First-principles data

r²SCAN+rVV10 run on Sb2Te3 (space group Fdd2) finished: Sb 5s partial density of states at the Fermi level per eV per Sb atom = 0.008, Sb 5p partial density of states at the Fermi level per eV per Sb atom = 0.038, Te 5s partial density of states at the Fermi level per eV per Te atom = 0.002, Te 5p partial density of states at the Fermi level per eV per Te atom = 0.033
r²SCAN+U run on leningradite (PbCu3V2O8Cl2) finished: EFG tensor eigenvalue V_zz for Cl = 2.55 ×10²¹ V/m², (V_xx − V_yy)/V_zz at the Cl site = 0.75, Cl quadrupolar coupling magnitude = 5.03 MHz, Cl NQR frequency ν_NQR (highest line) = 2.74 MHz
r²SCAN+D4 run on rhombohedral Al4O3(AsO4)2 (space group R32) finished: volumetric mass density = 4.14 g/cm³, decomposition energy (negative if stable) = 135 meV atom⁻¹
r²SCAN run on trigonal actinium ruthenium thallium hydride AcRuTlH6 (space group P3m1) finished: electron density-of-states effective mass = 3.5 m₀, N_C (300 K) = 1.6e+20 per cm³, energy difference between the first and second conduction bands = 0.53 eV, effective mass of holes = 0.85 m₀, hole DOS mass m_dh = 2.5 m₀, effective density of states at the valence band edge at 300 K = 9.8e+19 per cm³
r²SCAN+rVV10 run on monoclinic YAl3(BO3)3(OH)3 (space group Cc) finished: net spin moment = 0.00 μ_B/atom
LDA run on cubic ordered Cd0.5Zn0.5In2O4 (space group F-43m) finished: theoretical band gap = 1.06 eV
r²SCAN+rVV10 run on 1T-TiTe2, calculated at 600 K finished: frequency below which phonons contribute 50% of κ_L = 52 cm⁻¹, frequency below which phonons contribute 90% of κ_L = 99 cm⁻¹
r²SCAN+rVV10 run on triclinic C10H14CoN8O2 (space group P-1) finished: electron density-of-states effective mass = 15 m₀, N_C (300 K) = 1.5e+21 per cm³, ΔE to next CB (same spin) = 1.40 eV, effective mass of holes = 32 m₀, hole DOS mass m_dh = 15 m₀, effective density of states at the valence band edge at 300 K = 1.5e+21 per cm³
r²SCAN run on orthorhombic SrY5 intermetallic (space group Amm2) finished: V/N = 36.0 Å³ per atom
r²SCAN + spin-orbit coupling run on rhombohedral barium strontium tungsten oxide Ba2SrWO6 (space group R-3), p-type conduction finished: maximum PF/τ at 300 K = 27 ×10¹⁰ W/(m K² s), maximum PF/τ at 600 K = 28 ×10¹⁰ W/(m K² s), maximum PF/τ at 900 K = 31 ×10¹⁰ W/(m K² s)
PBEsol run on orthorhombic aluminum telluride Al2Te3 (space group Imm2) finished: incompressibility = 26 GPa
r²SCAN run on a-P0.6Si0.4O2.3 on top of GaN (remark: a learned potential made the glass) finished: mass density of the insulator = 1.945 g/cm³, ε_∞ of the gate dielectric = 1.968